Simulation summary

Task: estimate the r2SCAN+rVV10 shifted to the HSE06 gap result for C$_6$H$_{10}$N$_4$O$_4$ (P$\bar{1}$, triclinic).
Answer: long-wavelength refractive index 1.63, high-frequency dielectric constant 2.66, refractive index n (λ = 589 nm) 1.65, Δn(λ → ∞) 0.320, birefringence Δn at 589 nm 0.343 and Abbe number (ν$_d$) 42

Task: estimate the HSE result for C$_{16}$H$_{16}$CuN$_4$O$_8$ (P$\bar{1}$, triclinic).
Answer: theoretical direct band gap 2.44 eV

Q: What does r²SCAN give for Ca$_4$AuInPb$_2$ (R$\bar{3}$m, rhombohedral)?
A: The Pb 6s PDOS per atom integrated over occupied states is 1.8, the occupied Pb 6s band centre relative to E$_F$ is -8.84 eV, the Pb 6p PDOS per atom integrated over occupied states is 3.8 and the occupied Pb 6p band centre relative to E$_F$ is -1.87 eV.

Task: estimate the DD-r2SCANH result for Rb$_2$TaNbO$_6$ (R3m, rhombohedral) (on the lattice of K2TaNbO6).
Answer: theoretical E$_g$ (direct) 3.699 eV

Task: estimate the HSE result for Vac$_{F}$ in La$_3$Mo$_4$O$_{16}$F (P$\bar{1}$, triclinic) (remark: further charges may be stable).
Answer: (0/1+) charge transition level above the VBM 4.13 eV and (0/1+) charge transition level below the CBM 0.96 eV

Q: What does GGA-PBEsol give for Bi$_2$MoO$_6$ (P2$_1$/c, monoclinic)?
A: The high-frequency dielectric constant is 5.78.

Task: estimate the r²SCAN result for LaMg$_2$Ni$_9$ (R$\bar{3}$m, rhombohedral).
Answer: compression modulus 140 GPa

Task: estimate the r2SCAN+U result for Fe$_2$P$_3$O$_{10}$ (P2$_1$/m, monoclinic).
Answer: atomic volume 11.6 Å3/atom

Task: estimate the r²SCAN result for Ti$_2$TaMo$_2$ (R$\bar{3}$m, rhombohedral).
Answer: compression modulus 184 GPa

Task: estimate the r²SCAN result for Hf$_2$GeN (P6$_3$/mmc, hexagonal).
Answer: product of resistivity and electron mean free path along the least favourable axis 26.0 ×10⁻¹⁶ Ω m²

Task: estimate the r2SCAN with HSE06 band edges result for N$_{O}$ in Ba$_2$SrO$_3$ (Immm, orthorhombic) (site 2d at 0.5 0 0.5, in the growth that favours it most).
Answer: E$_{form}$ at the VBM (q = 0) 1.19 eV and E$_{form}$ at the VBM (q = -1) 3.40 eV

Q: What does r2SCAN+U give for eldfellite (NaFe(SO$_4$)$_2$) (at 300 K)?
A: The median group speed of heat-carrying modes in the direction of best heat conduction is 2.6 km s⁻¹.